Simulation summary

Crystal, Symmetry, Functional, Remark, Result
U2NBiTe2, P-4m2, r2SCAN meta-GGA, -, unit cell volume 155.6 Å³; number of atoms in the cell 6
paraelectric LiNbO3, R-3c, DFT (PBE), -, "unit cell volume (hexagonal axes, Z = 6) 325.5 Å³"
TaMoN, P4/nmm, DFT (PBE), -, unit cell volume (6 atoms) 75.22 Å³; volume per atom 12.54 Å³
Al3PAs2, P3m1, r2SCAN+D3(BJ), -, unit cell volume 131.1 Å³; number of formula units Z 1
YGeSb2, Cmcm, r2SCAN meta-GGA, -, unit cell volume 438.6 Å³; number of atoms in the cell 16; volume per atom 27.41 Å³
L12 PtNi3, Pm-3m, CHGNet 0.3.0 (machine-learned potential), -, unit cell volume (Z = 1) 48.49 Å³
BiMnS2Br, C2/m, r2SCAN+rVV10, -, unit cell volume 463.2 Å³; number of atoms in the cell 20
Sc3Ru5Si2, P4/mbm, r2SCAN meta-GGA, -, unit cell volume (Z = 2) 308.4 Å³
Y2Zr2BiSb, Cmcm, DFT (PBEsol), -, unit cell volume 598.8 Å³; number of formula units Z 4
Bi2VSbO8, I-4, r2SCAN meta-GGA, -, unit cell volume (Z = 2) 317.2 Å³; volume per atom 13.22 Å³
In2GaPAs2, P3m1, DFT (PBEsol), -, unit cell volume (Z = 1) 152.5 Å³
fcc Ar, Fm-3m, HSE06+D3, doubtful: two programs disagree under rVV10, unit cell volume (4 atoms) 170.3 Å³